Computed values

CaMgSe2 in R-3m, at 300 K / r²SCAN / frequency below which heat is carried (50%): 87 cm-1 / frequency below which heat is carried (90%): 149 cm-1
C4H6N4O4 in R-3, at 2 GPa / HSE06+D3(BJ) / calculated smallest direct gap: 4.380 eV
HfCo6As4 in P-6m2 / r²SCAN / states at Fermi level with spin-orbit coupling: 0.33 per eV per atom
RbNbBr3Cl3 in R3m / HSE / calculated band gap: 2.42 eV
SrNiZn2 in R-3m / r²SCAN / mean Bader charge (Sr): 1.35 e / mean Bader charge (Ni): -0.69 e / mean Bader charge (Zn): -0.33 e
Zr3Fe8In in R3m / r²SCAN (remark: metallic, and in good metals electrons carry most of the heat) / bulk over shear modulus: 1.73 / longitudinal sound speed: 5.47 km/s / transverse sound speed: 3.13 km/s / mean sound speed: 3.47 km/s / Debye temperature: 421 K / minimum lattice thermal conductivity: 1.1 W/(m K)
TaNb2W2Ru in Cmmm / r2SCAN+SOC / density of states within about 0.2 eV of the Fermi level: 0.777 states/eV per atom
MgZr2Ni9 in P4/mmm / r²SCAN / mean Bader basin volume (Mg): 4.8 Å³ / mean Bader basin volume (Zr): 12.0 Å³ / mean Bader basin volume (Ni): 13.4 Å³
NbS2 in Ama2 / r2SCAN+rVV10 (remark: the magnetic order is undecided) / largest atomic moment: 0.47 μB / magnetisation: 0.00 T / lead of parallel spins over the best other order: -2 meV per magnetic atom
baddeleyite-type TaON, substitutional Ni impurity at the Ta site / r2SCAN with HSE06 band edges (remark: further charges may be stable) / transition level above valence band (-2/-3): 2.00 eV / transition level below conduction band (-2/-3): 1.13 eV
MgZnO2 in P3m1, O vacancy, site 1a at 0 0 0.61 / r2SCAN with HSE06 band edges (remark: further charges may be stable) / emission width at 300 K (hole capture at charge 0): 0.59 eV
MgSc2Fe in P4/mmm, -2% biaxial strain in the (001) plane / SevenNet-0 (machine-learned potential) (remark: without LO-TO splitting) / top optical phonon: 187 cm⁻¹
Nd2NiMnO6 in P21/c, at 600 K / r2SCAN+U / lattice thermal conductivity: 3.1 W/(m K) / isotopically pure lattice thermal conductivity: 3.1 W/(m K) / lattice thermal conductivity in 100 nm grains: 2.4 W/(m K) / lattice thermal diffusivity: 0.92 mm²/s / isochoric heat capacity: 3.39 MJ/(m³ K) / heat capacity weighted anharmonic linewidth percent of frequency: 4.4
RbBa2Cl5 in Immm / r2SCAN+rVV10 / mean electron mass: 0.79 electron masses
TiRhAuZn in P4mm / r²SCAN / interband ε2 (0.5 eV): 69 / interband ε2 (0.75 eV): 49 / interband ε2 (1 eV): 49 / interband ε2 (1.25 eV): 35 / interband ε2 (1.5 eV): 29 / interband ε2 (2 eV): 17
Y2CoRu in Fm-3m / r2SCAN + SOC / orbital moments (spins along [1 1 −1], Co): 0.053 μB / orbital moments (spins along [1 −1 0], Co): 0.053 μB
C16H12F2N2O in P-1 / r2SCAN+rVV10 shifted to the HSE06 gap / refractive index at 589 nm (at 24° from a): 1.72 / refractive index at 589 nm (at 62° from c): 1.91 / refractive index at 589 nm (at 44° from b): 2.07
cubic VH2(111)/tetragonal HfO2(001) stack / r2SCAN+rVV10 / shortest distance across: 1.98 Å / interface dipole: -0.06 eV
double perovskite Ba2YSbO6 in Fm-3m, Mg on Y's site, in the growth that favours it most / r2SCAN with HSE06 band edges / formation energy with Fermi level at valence band top (charge 0): 0.98 eV / formation energy with Fermi level at valence band top (charge -1): 1.82 eV
beta-GeS2 in P21/c, electrons / r2SCAN + SOC / highest power factor over relaxation time (300 K): 7.5 ×10¹⁰ W/(m K² s) / highest power factor over relaxation time (600 K): 10 ×10¹⁰ W/(m K² s) / highest power factor over relaxation time (900 K): 12 ×10¹⁰ W/(m K² s)
CuNi(SO4)2 in P21/c / r2SCAN+U / bulk over shear modulus: 1.68 / longitudinal sound speed: 6.00 km/s / transverse sound speed: 3.45 km/s / mean sound speed: 3.84 km/s / Debye temperature: 509 K / minimum lattice thermal conductivity: 1.4 W/(m K)
MgPd3Au2 in Cmmm / r²SCAN / permittivity at 633 nm (ε1): -5.1 / permittivity at 633 nm (ε2): 18
HfCoB4 in Pbam / r²SCAN / field gradient Vzz (Hf): 3.96 ×10²¹ V/m² / field gradient's asymmetry (Hf): 0.51 / quadrupole coupling size (Hf): 323 MHz / highest NQR line (Hf): 67.3 MHz / field gradient Vzz (Co): 3.53 ×10²¹ V/m² / field gradient's asymmetry (Co): 0.86
orthorhombic ScAlN2(010) [wurtzite (10-10)]/cubic BP(100) stack / r2SCAN+rVV10 with HSE06 band edges / valence offset (film less substrate): -2.90 eV / conduction offset (film less substrate): -0.64 eV